| compound | symmetry | system | experimental value | theory | electronic heat capacity coefficient γ [mJ/(mol K²)] |
|---|---|---|---|---|---|
| Mn2SiGe | P21 | -0.8% biaxial strain in the (001) plane | - | PBEsol+DMFT | 25.404 |
| tetragonal MnGe2 | I4/mcm, #140 | - | - | PBEsol+DMFT | 29.802 |
| Co2Cu2Ni | P-1 | P-1 order with 61% unlike pairs | - | PBEsol+DMFT | 93.50 |
| V3MoN4 | P-6m2 | - | - | PBEsol+DMFT | 7.864 |
| orthorhombic Ti (titanium) | Fddd, #70 | - | Ti (P63/mmc): Sommerfeld coefficient = 3.3 mJ/(mol K²) (normal state) | PBEsol+DMFT | 6.814 |
| tetragonal Nb2WAl | P4/mmm, #123 | - | - | PBEsol+DMFT | 7.652 |
| tetragonal GeMo2SiSb2 | P-4m2, #115 | - | - | PBEsol+DMFT | 13.242 |
| rhombohedral V2TiZr2N5 | R3m, #160 | uniaxial strain ε = -1.5% along [0001] | - | PBEsol+DMFT | 42.52 |
| orthorhombic ZnNi5 | Cmmm, #65 | - | - | PBEsol+DMFT | 64.62 |
| rhombohedral MoB3 (molybdenum triboride) | R-3m, #166 | - | - | PBEsol+DMFT | 1.168 |
| orthorhombic MoN (molybdenum mononitride) | Pnma, #62 | - | - | PBEsol+DMFT | 1.960 |
| tetragonal Ti3Fe4Ga | P4/mmm, #123 | - | - | PBEsol+DMFT | 11.624 |